Calculations on Si(001) with a CaSi overlayer, with Ti segregated at the interface with r2SCAN with HSE06 band edges (remark: this method failed its lab check) yield an electron barrier of 0.57 eV and a hole barrier of 0.54 eV.
With r2SCAN+rVV10 with HSE06 band edges, we obtain for the cubic LaZn(110)/chalcopyrite CuAlTe2(110) interface (remark: this method failed a lab check: a barrier's change between two metals on one substrate) an electron barrier of 1.05 eV and a hole barrier of 1.06 eV.
With r2SCAN with HSE06 band edges, we obtain for 4H-SiC(0001) with a ZrNi overlayer (remark: this method failed its lab check) an electron barrier of 0.97 eV and a hole barrier of 2.16 eV.
Calculations on Ge(110) with a Ba overlayer with r2SCAN with HSE06 band edges yield an electron barrier of 0.597 eV and a hole barrier of 0.0554 eV.
Calculations on SiGe(110) with a TiSi overlayer with r2SCAN with HSE06 band edges yield an electron barrier of 0.63 eV and a hole barrier of 0.40 eV.
Calculations on the hexagonal Zn(0001)/cubic BeS(111)B interface with r2SCAN+rVV10 with HSE06 band edges (remark: this method failed a lab check: a barrier's change between two metals on one substrate) yield an electron barrier of 1.97 eV and a hole barrier of 2.11 eV.
With r2SCAN+rVV10 with HSE06 band edges, we obtain for a Ti(10-11) contact to monolayer WSSe (S side down) (remark: the sheet didn't stay whole; this method failed a lab check: a barrier's change between two contacts, against spectra) an electron barrier of 0.987 eV and a hole barrier of 0.943 eV.
Calculations on R-3m Bi4Se3(0001) on R-3c AlF3(0001) with r2SCAN+rVV10 with HSE06 band edges (remark: this method failed a lab check: a barrier's change between two metals on one substrate) yield an electron barrier of 0.855 eV and a hole barrier of 9.89 eV.
Calculations on ZnSe(001) with a Hf overlayer with r2SCAN with HSE06 band edges (remark: this method failed a lab check: a barrier's change between two contacts on one III–V crystal; this method failed a lab check: a barrier's change between two nitrides or other such compounds on Si or Ge) yield an electron barrier of 1.02 eV and a hole barrier of 1.27 eV.
Calculations on BP(001) with a Ga overlayer with r2SCAN with HSE06 band edges (remark: this method failed a lab check: a barrier's change between two contacts on one III–V crystal; this method failed a lab check: a barrier's change between two nitrides or other such compounds on Si or Ge) yield an electron barrier of 0.77 eV and a hole barrier of 1.18 eV.
With r2SCAN with HSE06 band edges, we obtain for Si(001) with a RhSi overlayer, with Li segregated at the interface (remark: this method failed its lab check) an electron barrier of 0.65 eV and a hole barrier of 0.47 eV.
Calculations on the cubic HfW2(100)/tetragonal ZnGa2S4(100) interface with r2SCAN+rVV10 with HSE06 band edges (remark: this method failed a lab check: a barrier's change between two metals on one substrate) yield an electron barrier of 1.37 eV and a hole barrier of 2.20 eV.
Calculations on the cubic Ir(111)/wurtzite-derived Zn2PN3(100) interface with r2SCAN+rVV10 with HSE06 band edges (remark: this method failed a lab check: a barrier's change between two metals on one substrate) yield an electron barrier of 2.32 eV and a hole barrier of 1.90 eV.
Calculations on Si(111) with a Hf2Si overlayer, with S segregated at the interface with r2SCAN with HSE06 band edges (remark: this method failed its lab check) yield an electron barrier of 0.48 eV and a hole barrier of 0.64 eV.
Calculations on AlGaSb2(001) with a TiGe2 overlayer with r2SCAN with HSE06 band edges (remark: this method failed a lab check: a barrier's change between two contacts on one III–V crystal; this method failed a lab check: a barrier's change between two nitrides or other such compounds on Si or Ge) yield an electron barrier of 0.43 eV and a hole barrier of 0.41 eV.
Calculations on I41md TaP(103) on Pmc21 ScAlN2(010) [wurtzite (10-10)], fit 3 with r2SCAN+rVV10 with HSE06 band edges (remark: this method failed a lab check: a barrier's change between two metals on one substrate) yield an electron barrier of 1.99 eV and a hole barrier of 2.22 eV.
With r2SCAN+rVV10 with HSE06 band edges, we obtain for the rhombohedral Ni3Se2(01-12)/cubic GaAs(100) interface, coincidence cell 2 (remark: this method failed a lab check: a barrier's change between two metals on one substrate) an electron barrier of 0.757 eV and a hole barrier of 0.549 eV.
With r2SCAN+rVV10 with HSE06 band edges, we obtain for the hexagonal Ru(10-10)/rhombohedral NaYS2(10-14) interface, coincidence cell 2 (remark: this method failed a lab check: a barrier's change between two metals on one substrate) an electron barrier of 0.550 eV and a hole barrier of 2.63 eV.
Calculations on Si(110) with a NiSi2 overlayer, with In segregated at the interface with r2SCAN with HSE06 band edges (remark: this method failed its lab check) yield an electron barrier of 0.55 eV and a hole barrier of 0.56 eV.
With r2SCAN+rVV10 with HSE06 band edges, we obtain for the TaN(10-10) [P-62m]/β-Mg2V2O7(001) interface (remark: this method failed a lab check: a barrier's change between two metals on one substrate) an electron barrier of 0.484 eV and a hole barrier of 3.74 eV.
Calculations on SiGe(001) with a Zr5Si3 overlayer with r2SCAN with HSE06 band edges yield an electron barrier of 0.51 eV and a hole barrier of 0.52 eV.
Calculations on the fluorite-structured PbF2(111)/Cu(001) interface with r2SCAN+rVV10 with HSE06 band edges yield an electron barrier of 2.12 eV.
With r2SCAN with HSE06 band edges, we obtain for BP(001) with a VNi2 overlayer (remark: this method failed its lab check) an electron barrier of 1.12 eV and a hole barrier of 0.82 eV.
With r2SCAN+rVV10 with HSE06 band edges, we obtain for P4/mmm MnPt(110) on F-43m AlP(110) (remark: this method failed a lab check: a barrier's change between two metals on one substrate) an electron barrier of 0.82 eV and a hole barrier of 1.44 eV.
Calculations on the α-Pt2Si(112)/cubic K2O(111) interface with r2SCAN+rVV10 with HSE06 band edges (remark: this method failed a lab check: a barrier's change between two metals on one substrate) yield an electron barrier of 2.58 eV and a hole barrier of 0.636 eV.
Calculations on the hexagonal La(0001)/hexagonal GaN(0001)B interface, coincidence cell 2 with r2SCAN+rVV10 with HSE06 band edges (remark: this method failed a lab check: a barrier's change between two metals on one substrate) yield an electron barrier of 0.575 eV and a hole barrier of 2.62 eV.
With r2SCAN with HSE06 band edges, we obtain for RhGa on F-terminated diamond(111) (remark: this method failed its lab check) an electron barrier of 0.84 eV and a hole barrier of 4.46 eV.
With r2SCAN+rVV10 with HSE06 band edges, we obtain for the TiSi2(010) [Fddd]/orthorhombic In4Se3(010) interface (remark: this method failed a lab check: a barrier's change between two metals on one substrate) an electron barrier of 0.06 eV and a hole barrier of 0.57 eV.
With r2SCAN with HSE06 band edges, we obtain for AlN(10-10) with a PtSn2 overlayer (remark: this method failed its lab check) an electron barrier of 2.74 eV and a hole barrier of 2.87 eV.
With r2SCAN+rVV10 with HSE06 band edges, we obtain for the rock-salt NdSb(100)/hexagonal ZnO(10-10) interface (remark: this method failed a lab check: a barrier's change between two metals on one substrate; 4f levels left out) an electron barrier of -0.0212 eV and a hole barrier of 2.54 eV.
With r2SCAN with HSE06 band edges, we obtain for c-BN(001) with a MgAu overlayer (remark: this method failed its lab check) an electron barrier of 2.48 eV and a hole barrier of 3.31 eV.
With r2SCAN with hybrid band edges, we obtain for amorphous Sr0.9Zr0.1O1.1 on 4H-SiC (remark: a learned potential made the glass; this method failed a lab check: barrier for electrons) an electron barrier of -0.527 eV.